Calculated properties

formula; space group; functional; remark; result
hexagonal CuCN; P6mm; PBEsol+D3(BJ); doubtful: it relaxed to a cell whose proportions differ from the given one's by over 8%; "unit-cell volume 40.67 Å³; number of atoms in the cell 3; volume per atom 13.56 Å³"
trigonal Ti2CN; P-3m1; DFT (PBE); -; "unit cell volume 39.83 Å³; number of formula units Z 1; volume per atom 9.957 Å³"
wurtzite CdS; P63mc; r2SCAN meta-GGA; -; "volume of the unit cell 101.6 Å³; number of atoms in the cell 4"
trigonal K3Li2VF8; P-3m1; r2SCAN+U; -; volume of the conventional unit cell (Z = 1) 201.5 Å³
monoclinic RbTl2NpCl8; P2/m; r2SCAN+rVV10; -; unit-cell volume (12 atoms) 371.2 Å³
tetragonal CaAg5Mg; I-4m2; PET-OMAD-S (machine-learned potential); -; "unit cell volume 267.6 Å³; number of formula units Z 2; volume per atom 19.11 Å³"
CoPd4Sn5; P4/mmm; DFT (PBEsol); -; volume of the unit cell (Z = 1) 174.8 Å³
orthorhombic MgRh2Si; Cmcm; r2SCAN meta-GGA; -; "cell volume (Z = 4) 228.1 Å³; volume per atom 14.26 Å³"
trigonal Mg2Sn3Se8; P-3m1; r2SCAN+rVV10; -; unit cell volume (13 atoms) 320.4 Å³
tetragonal Ho2O2Te; I4/mmm; HSE06+D3; -; cell volume V (Z = 2) 179.3 Å³
trigonal AlNbCO; P3m1; DFT (PBEsol); -; unit cell volume (Z = 1) 49.68 Å³
monoclinic SnGe2Si3N8; Pm; DFT (PBE); -; "unit cell volume (14 atoms) 170.4 Å³; volume per atom 12.17 Å³"
orthorhombic V3Sb; Cmcm; r2SCAN meta-GGA; -; "conventional cell volume 242.7 Å³; number of formula units Z 4"
NbO-type WN; -; DFT-LDA; -; "cell volume V 66.76 Å³; number of formula units Z 3"
cubic NaCu7Ti2Se8; F-43m; HSE06 hybrid DFT; -; "unit-cell volume 1549 Å³; number of atoms in the cell 72; volume per atom 21.52 Å³"
CeCoIrB2C; F222; SG4; -; "cell volume V (24 atoms) 277.3 Å³; volume per atom 11.56 Å³"
tetragonal Ti3RuFe4C2; P4/mbm; DFT (PBE); -; "unit-cell volume 221.0 Å³; number of atoms in the cell 20"
trigonal NiS2O6F2; P-3; r2SCAN+U+rVV10; -; unit cell volume (11 atoms) 138.4 Å³
orthorhombic La2YNbO7; Ama2; DFT (PBEsol); -; "cell volume V 614.1 Å³; number of formula units Z 4"
tetragonal Y4Ru3Pd; P4/mmm; r2SCAN meta-GGA; -; conventional cell volume (8 atoms) 159.7 Å³
tetragonal BaBe2As2; I4/mmm; r2SCAN+rVV10; -; volume of the conventional unit cell (10 atoms) 195.6 Å³
tetragonal Co2ZnSn; I4/mmm; HSE06 hybrid DFT; doubtful; "conventional cell volume (8 atoms) 121.1 Å³; volume per atom 15.13 Å³"
tetragonal V2MoSi2; P4/mbm; r2SCAN meta-GGA; -; volume of the unit cell (10 atoms) 134.0 Å³
orthorhombic Sn2GeSiO8; Cmmm; PET-MAD-S 1.6+D3(BJ) (machine-learned potential); -; "volume of the unit cell 244.7 Å³; number of formula units Z 2; volume per atom 10.20 Å³"